First-principles data

LuTlRb₂F₆ (P-1) was studied in HSE06, where its unit cell volume equals 419.6 Å³ and its number of formula units Z equals 2. Sn6S5Se (P-3m1) was studied in PBEsol, where its cell volume (Z = 1) equals 289.2 Å³ and its volume per atom equals 24.10 Å³. MnNiMgO₄ (C2/c) was studied in r2SCAN+U, where its cell volume (56 atoms) equals 574.0 Å³. Li₈SiGeO₈ (Amm2) was studied in MACE-MPA-0 (machine-learned potential), where its unit cell volume equals 352.8 Å³ and its number of formula units Z equals 2. Within r2SCAN, HgNa₂F₄ (Cmmm) is found to have a unit cell volume of 215.6 Å³ and a number of atoms in the cell of 14. Within r2SCAN+D4, ZnCdSe₂ (P3m1) is found to have a volume of the conventional unit cell of 101.9 Å³ and a number of formula units Z of 1. Within r2SCAN+D3(BJ), VPt3S3Se5 (Cm) is found to have a conventional cell volume of 486.8 Å³ and a number of formula units Z of 2. Sr2LuNbO6 (P21/c) was studied in r2SCAN, where its unit cell volume (Z = 2) equals 275.4 Å³. Within r2SCAN, MoNbTa₂P₄ (Pmm2) is found to have a cell volume V (Z = 1) of 123.9 Å³ and a volume per atom of 15.49 Å³. Zr₂N₂O (I4/mmm) was studied in vdW-DF, where its cell volume V (10 atoms) equals 184.7 Å³ and its volume per atom equals 18.47 Å³. Within PET-MAD-S 1.6 (machine-learned potential), Tl3Zn (Imm2) is found to have a unit cell volume (8 atoms) of 218.1 Å³. Within r2SCAN, Pb₂SrCs₂Se₄ (C2/m) is found to have a unit-cell volume (Z = 2) of 668.0 Å³. Within SCAN, ZrN (P6₃/mmc) is found to have a volume of the unit cell of 48.12 Å³, a number of formula units Z of 2 and a volume per atom of 12.03 Å³. In2Al2NSb3 (P-4m2) was studied in PET-OMAD-S (machine-learned potential), where its unit cell volume equals 209.2 Å³ and its number of formula units Z equals 1. Al₄MnHgSe₈ (F-43m) was studied in PBEsol (remark: not the ground state), where its conventional cell volume equals 1238 Å³ and its number of atoms in the cell equals 56. Within PBEsol, TaZrBaNaO₆ (F-43m) is found to have a unit cell volume of 539.6 Å³ and a number of formula units Z of 4.